## TaPdPt4 (space group C2/m, No. 12)
r²SCAN results
remark: metallic, and in good metals electrons carry most of the heat
bulk-to-shear modulus ratio: 2.78
longitudinal acoustic velocity: 4.47 km/s
shear wave velocity: 2.21 km/s
mean acoustic wave velocity: 2.48 km/s
Θ_D: 296 K
minimum lattice thermal conductivity: 0.80 W/(m K)

## hexagonal ZnTe (space group P6_3mc, No. 186), under biaxial strain of +1.5% in the (10-10) plane
r²SCAN results
lowest optical-branch frequency at the BZ center (negative for an imaginary mode): 43.90 cm-1
average κ_L at 300 K: 13.51 W/(m K)
in-plane (⊥ c) lattice thermal conductivity at 300 K: 13.62 W/(m K)
c-axis phonon thermal conductivity κ_ph at T = 300 K: 13.29 W/(m K)
directionally averaged lattice thermal conductivity at 300 K without isotope scattering: 14.04 W/(m K)
experiment: unstrained ZnTe (F-43m): thermal conductivity = 0.18 W/(cm K) (300 K, lattice part); unstrained ZnTe (cubic, F-43m): thermal conductivity = 0.18 W/(cm K) (300 K)

## Ag5Zn (space group Pmmm, No. 47)
r²SCAN results
ΔE_f: -0.01 eV per atom

## Sc4Mg3Sn (space group R-3m)
r²SCAN results
magnetic moment: 0.00 μB/atom

## Rh4Ni (space group I4/m, No. 87)
HSE06 results
lowest optical-branch frequency at the BZ center (negative for an imaginary mode): 130.2 cm-1

## ScAu5 (space group Cmmm, No. 65)
r²SCAN results
ε_2 at 3 eV excluding the intraband (Drude) term: 19
ε_2 at 5 eV excluding the intraband (Drude) term: 7.2

## MgLiVO4 (space group Cmcm, No. 63)
LDA results
direction-averaged optical dielectric constant: 3.616
long-wavelength index of refraction (isotropic average): 1.902

## CuMn2As2O8 (space group P-1, No. 2)
GGA-PBEsol results
ΔE_f: -1.24 eV per atom

## LuY7O12 (space group I212121)
r²SCAN results
remark: signs depend on the cell's orientation
ionic Pockels tensor component r52^ion: -0.11 pm/V
ionic Pockels tensor component r63^ion: -0.05 pm/V
ionic Pockels tensor component r41^ion: -0.03 pm/V

## InB3P4 (space group P-4m2, No. 115)
GFN1-xTB (tight binding) results
volume per atom: 15.0 Å^3/atom

## SrRhZn3 (space group C2/m)
r²SCAN results
calculated E_g: 0.00 eV

## SOCl2 (space group P2_1/c, No. 14), pressure: 1 GPa
HSE06+BSE results
binding energy of the lowest Q = 0 exciton: 2.013 eV
first bright exciton energy E_X: 2.688 eV
RI at 589 nm (incl. excitons): 2.068

## CdZn4Se4S (space group R3m, No. 160)
HSE06 results
magnetic moment: 0.00 μB/atom

## Ba3YIr2O9 (space group P-3m1, No. 164)
r²SCAN results
mean Bader atomic volume of barium: 21.7 Å3
mean Bader atomic volume of yttrium: 11.6 Å3
mean Bader atomic volume of iridium: 11.4 Å3
mean Bader atomic volume of oxygen: 12.3 Å3

## AlTe2 (space group C2/m, No. 12)
r²SCAN+rVV10 results
calculated min. direct gap: 0.63 eV
calculated band gap with SOC: 0.53 eV

## ScReGe2 (space group Pbam)
r²SCAN results
Ge 4p PDOS per atom integrated over occupied states: 2.9
Ge 4p-band center vs. E_F (occupied states): -3.79 eV